[r2SCAN+rVV10] Cu(111) on SiO2(110) (rutile structure): spacing = 1.99 Å
[r2SCAN+rVV10] Rh(111) in contact with N-terminated tungsten carbide-type TaN(10−12): spacing = 1.67 Å
[r2SCAN+rVV10] Ir(001) on YOF(0001) (rhombohedral oxyfluoride structure): spacing = 2.41 Å
[r2SCAN+rVV10] Ir(001) in contact with AlF3(11−20): spacing = 2.10 Å
[r2SCAN+rVV10] TiN(001) in contact with La2SiO5(−101): spacing = 2.04 Å
[r2SCAN+rVV10] Co(0001) in contact with Sr2TiO4(001): spacing = 2.46 Å
[r2SCAN+rVV10] Ni(001) in contact with V-terminated SrVO3(001): spacing = 1.62 Å
[r2SCAN+rVV10] Cu(111) in contact with β-silicon nitride-type Si3N4(10−10): spacing = 1.88 Å
[r2SCAN+rVV10] Ir(111) in contact with LaAlO3(10−10): spacing = 1.98 Å